Formula, Space group, Theory, Result
Zr2Ti3Nb, P-6m2, PET-OMAD-S (machine-learned potential), volume of the conventional unit cell 110.6 Å³; number of atoms in the cell 6
La1 Ni2 Si2, I4/mmm, r2SCAN meta-GGA, conventional cell volume 162.8 Å³; number of atoms in the cell 10
N2 Th1 V1, Pnma, r2SCAN meta-GGA, volume of the unit cell 209.3 Å³; number of atoms in the cell 16
cubic ZrO2, Fm-3m, GGA-PBEsol, cell volume V (12 atoms) 129.1 Å³
B2 Nb1 Ta1, P4/mmm, MS-PBEl, volume of the unit cell 48.32 Å³; number of formula units Z 1; volume per atom 12.08 Å³
Mo1 Nb1, Cmmm, GGA-PBEsol, volume of the unit cell 65.05 Å³; number of formula units Z 2
MgB2C2, I4/mcm, PET-OMAD-S (machine-learned potential), volume of the conventional unit cell (Z = 4) 180.2 Å³; volume per atom 9.008 Å³
Ca4 Te5 Y1, I4/mmm, r²SCAN+rVV10, unit cell volume 621.6 Å³; number of formula units Z 2
NaF·3H2O, Imm2, r²SCAN+rVV10, cell volume 176.2 Å³; number of formula units Z 2
Mo1 S8 W3, Imm2, PBE+D3(BJ), unit cell volume 417.1 Å³; number of atoms in the cell 24
Ca1 O2 Zn1, P-4m2, DFT-LDA, unit-cell volume (Z = 2) 109.3 Å³
N2 O1 Ti2, Cmc21, GGA-PBEsol, unit cell volume 325.4 Å³; number of atoms in the cell 20
Ca3 Mn1 O4, P2/c, r²SCAN+U, cell volume V 208.5 Å³; number of formula units Z 2
Bi3 Sb1 Si2 Zn2, C2, GGA-PBEsol, unit cell volume 469.8 Å³; number of formula units Z 2; volume per atom 29.36 Å³
Al2 N1 P1, P4/mmm, HSE06 hybrid DFT, volume of the unit cell 49.29 Å³; number of formula units Z 1
Mo1 N1 Nb1, P4/nmm, GGA-PBEsol, unit cell volume (6 atoms) 73.06 Å³; volume per atom 12.18 Å³
Cu1 Hf2 W1, P4/mmm, rMS-RPBEl, volume of the unit cell 69.95 Å³; number of formula units Z 1
Ag2 Ra1, I41/amd, r2SCAN meta-GGA, cell volume 382.7 Å³; number of formula units Z 4
Al4 As1 Bi2 Sb1, P2/m, GGA-PBEsol, volume of the unit cell 184.0 Å³; number of formula units Z 1; volume per atom 23.00 Å³
F6 Rb2 U1, Cmcm, r²SCAN+U, unit cell volume (Z = 4) 636.8 Å³; volume per atom 17.69 Å³
Ca1 Ir1 Zn2, Cmcm, GGA-PBEsol, unit cell volume 290.3 Å³; number of formula units Z 4
vacancy-ordered double perovskite Rb2PtCl6, Fm-3m, r2SCAN meta-GGA, volume of the conventional unit cell (36 atoms) 992.4 Å³; volume per atom 27.57 Å³
Sb2SnSe5, P1, r²SCAN+D3(BJ), unit-cell volume (Z = 1) 266.1 Å³; volume per atom 33.26 Å³
Ag2 Al1 Cu2 Ga1 Ti2, P-4m2, PET-OMAD-S (machine-learned potential), unit-cell volume 117.5 Å³; number of formula units Z 1
half-Heusler LiMgP, -, PBE+D3, volume of the conventional unit cell (Z = 4) 214.2 Å³; volume per atom 17.85 Å³
Ba2 Cd4 In1 Si3, P-4m2, HISS, cell volume V 250.8 Å³; number of atoms in the cell 10
O8 Pb1 Se2 Tl2, R-3m, HSE06 hybrid DFT, unit-cell volume (hexagonal axes) 676.9 Å³; number of formula units Z 3
Au3Cd, P63/mmc, PET-MAD-S 1.6 (machine-learned potential), unit-cell volume 145.8 Å³; number of formula units Z 2; volume per atom 18.22 Å³
Co2Cu5, R-3m, MEAM (force field), "unit cell volume (hexagonal axes, 21 atoms) 243.7 Å³"
Co2 Ge2 La1 Si4 Y1, Amm2, r2SCAN meta-GGA, unit cell volume 334.2 Å³; number of formula units Z 2
Ge2 Si1, P2/m, r2SCAN meta-GGA, volume of the conventional unit cell (12 atoms) 261.6 Å³
Cl2 K3 Na1 S3, Pmn21, r²SCAN+rVV10, cell volume V 492.3 Å³; number of atoms in the cell 18